Ba2Bi (P4/nmm) | r2SCAN+rVV10 | electrons outside the atoms per formula unit 0.17
NdMg12 (I4/mmm) | DFT (r2SCAN) | electrons outside the atoms per formula unit 8.57
Sc3GaO (P63/mmc) | DFT (r2SCAN) | electrons outside the atoms per formula unit 0.06
Ac2Pa2O7 (Fd-3m) | DFT (r2SCAN) | electrons outside the atoms per formula unit 0.02
Ca2Sb (I4/mmm) | r2SCAN+rVV10 | electrons outside the atoms per formula unit 0.42
Cs6K7 (P63/mmc) | DFT (r2SCAN) | electrons outside the atoms per formula unit 0.86
Ca6P2N (P21/c) | r2SCAN+rVV10 | electrons outside the atoms per formula unit 0.93
ThOBr (R-3m) | r2SCAN+rVV10 | electrons outside the atoms per formula unit 0.09
Sc5In2Sb (I4/mcm) | DFT (r2SCAN) | electrons outside the atoms per formula unit 0.32
Sc5SnGe2 (I4/mcm) | DFT (r2SCAN) | electrons outside the atoms per formula unit 0.26
Y7Zn3 (Amm2) | DFT (r2SCAN) | electrons outside the atoms per formula unit 0.24
CoBe12 (I4/mmm) | DFT (r2SCAN) | electrons outside the atoms per formula unit 13.98